Simulation summary

Task: estimate the PET-OMat-S (machine-learned potential) result for orthorhombic PdPtV (Pmmm, no. 47).
Answer: unit cell volume 87.33 Å³ and number of formula units Z 2

Q: What does r2SCAN give for rhombohedral Bi₃CmO₆ (R3, no. 146)?
A: The cell volume (hexagonal axes, 30 atoms) is 486.6 Å³.

Q: What does optPBE-vdW give for triclinic Ag₃S₂SbSeTe (P1, no. 1)?
A: The volume of the unit cell is 219.0 Å³, the number of formula units Z is 1 and the volume per atom is 27.37 Å³.

Task: estimate the PBE result for cubic NbY (Pm3̄m, no. 221).
Answer: unit cell volume 46.97 Å³, number of atoms in the cell 2 and volume per atom 23.49 Å³

Task: estimate the optB88-vdW result for BaSc2B2O7 (R32).
Answer: conventional cell volume (hexagonal axes) 643.2 Å³ and number of atoms in the cell 36

Task: estimate the PET-OMat-S (machine-learned potential) result for PdNi6Co2In3 (P3m1).
Answer: unit cell volume 162.2 Å³ and number of atoms in the cell 12

Task: estimate the r2SCAN result for tetragonal O₄SiTi (I4₁/a, no. 88).
Answer: volume of the conventional unit cell (Z = 4) 212.6 Å³

Q: What does r2SCAN+rVV10 give for rhombohedral As₄Mg₄Th (R3̄m, no. 166)?
A: The conventional cell volume (hexagonal axes) is 608.6 Å³ and the number of atoms in the cell is 27.

Q: What does AM05 give for Zr6AuSn (Pm-3)?
A: The volume of the conventional unit cell (8 atoms) is 166.5 Å³.

Q: What does PET-MAD-S 1.6 (machine-learned potential) give for tetragonal Al₃Os₂ (I4/mmm, no. 139)?
A: The conventional cell volume (Z = 2) is 136.8 Å³.

Task: estimate the PET-OMat-S (machine-learned potential) result for tetragonal C₂Co₃Mg₂Ni₃ (P4mm, no. 99).
Answer: unit cell volume (10 atoms) 108.6 Å³

Task: estimate the r2SCAN result for monoclinic Cs₂Cu₂Fe₂LiSe₈Ta (P2, no. 3).
Answer: cell volume (16 atoms) 493.6 Å³

Task: estimate the PBE result for ErVO4 (I41/amd).
Answer: conventional cell volume (Z = 4) 323.5 Å³

Q: What does PBEsol+D3(BJ) give for hexagonal AlKSi (P6̄m2, no. 187)?
A: The volume of the unit cell is 79.88 Å³, the number of formula units Z is 1 and the volume per atom is 26.63 Å³.

Q: What does MEAM (force field) give for MnFe5Ni2 (I4/mmm)?
A: The unit cell volume (16 atoms) is 187.6 Å³.

Task: estimate the HSE06 result for tetragonal Ga₂S₄Zn (P4̄2m, no. 111).
Answer: cell volume 147.0 Å³ and number of formula units Z 1